{"formula": "NaZnCdInS4", "sg": "Cm", "xc": "MS0", "unit cell volume [Å³]": 390.8, "number of formula units Z": 2, "volume per atom [Å³]": 24.42}
{"formula": "YPtCu", "sg": "Cmcm, no. 63", "xc": "r2SCAN", "unit cell volume [Å³]": 223.3, "number of atoms in the cell": 12}
{"formula": "LuZrPSe", "sg": "R3m, no. 160", "xc": "PBEsol", "unit cell volume (hexagonal axes, 12 atoms) [Å³]": 238.8}
{"formula": "La2TiO5", "sg": "P21/c", "xc": "r²SCAN+U", "unit cell volume [Å³]": 416.0, "number of atoms in the cell": 32, "volume per atom [Å³]": 13.00}
{"formula": "TiNb3Pd8", "sg": "Immm, no. 71", "xc": "PBEsol", "unit cell volume (Z = 2) [Å³]": 370.4, "volume per atom [Å³]": 15.43}
{"formula": "In4GaSb5", "sg": "Imm2, no. 44", "xc": "PET-OMAD-S (machine-learned potential)", "unit cell volume [Å³]": 666.3, "number of atoms in the cell": 20}
{"formula": "ZrGe2SiO8", "sg": "C2/m", "xc": "PBEsol", "unit cell volume [Å³]": 234.3, "number of atoms in the cell": 24}
{"formula": "BaLaCu4", "sg": "P6/mmm", "xc": "SG4", "unit cell volume [Å³]": 130.2, "number of formula units Z": 1}
{"formula": "Ta2GaB", "sg": "R3m, no. 160", "xc": "r2SCAN", "unit cell volume (hexagonal axes, 12 atoms) [Å³]": 178.4, "volume per atom [Å³]": 14.86}
{"formula": "AgIn", "sg": "P-6m2, no. 187", "xc": "LAK", "unit cell volume [Å³]": 45.55, "number of atoms in the cell": 2}
{"formula": "RbSbTe2", "sg": "R-3m", "xc": "rSCAN", "unit cell volume (hexagonal axes) [Å³]": 452.1, "number of atoms in the cell": 12}
{"formula": "HfMoS2Te2", "sg": "P3m1, no. 156", "xc": "rev-vdW-DF2", "unit cell volume [Å³]": 139.8, "number of atoms in the cell": 6, "volume per atom [Å³]": 23.30}
{"formula": "Ta2NbAl9", "sg": "C2/m", "xc": "SevenNet-0 (machine-learned potential)", "unit cell volume [Å³]": 384.5, "number of formula units Z": 2}
{"formula": "Ba2SnO4 (barium orthostannate)", "sg": "P4/mmm, no. 123", "xc": "r2SCAN", "unit cell volume (Z = 2) [Å³]": 229.7}
{"formula": "In4GaAlAs2P4", "sg": "Cm, no. 8", "xc": "LAK", "unit cell volume (24 atoms) [Å³]": 615.1}
{"formula": "Li2Lu2Pd2PbSi", "sg": "R3m", "xc": "r2SCAN", "unit cell volume (hexagonal axes, 24 atoms) [Å³]": 417.5}
{"formula": "Cr2Ni", "sg": "Fmmm, no. 69", "xc": "r2SCAN", "unit cell volume [Å³]": 131.7, "number of formula units Z": 4}
{"formula": "Ta2Li", "sg": "P21/m, no. 11", "xc": "MACE-MPA-0 (machine-learned potential)", "unit cell volume (6 atoms) [Å³]": 105.6}
{"formula": "cubic lutetium dihydride", "xc": "MACE-MPA-0 (machine-learned potential)", "unit cell volume (12 atoms) [Å³]": 125.7, "volume per atom [Å³]": 10.47}
{"formula": "LiCoAl2", "sg": "P4/mmm", "xc": "PBE", "unit cell volume (Z = 1) [Å³]": 53.00}
{"formula": "Pb2P2O7 (lead(II) pyrophosphate)", "sg": "P-1, no. 2", "xc": "r2SCAN", "unit cell volume (44 atoms) [Å³]": 621.7}
{"formula": "MgCd3Se4", "sg": "P-43m, no. 215", "xc": "r²SCAN+rVV10", "unit cell volume [Å³]": 222.2, "number of atoms in the cell": 8, "volume per atom [Å³]": 27.78}
{"formula": "CdSc2S4", "sg": "Fd-3m", "xc": "SCAN", "unit cell volume (56 atoms) [Å³]": 1243}
{"formula": "AlGaN2", "sg": "P-4m2, no. 115", "xc": "PET-OMat-S (machine-learned potential)", "unit cell volume (8 atoms) [Å³]": 89.54, "volume per atom [Å³]": 11.19}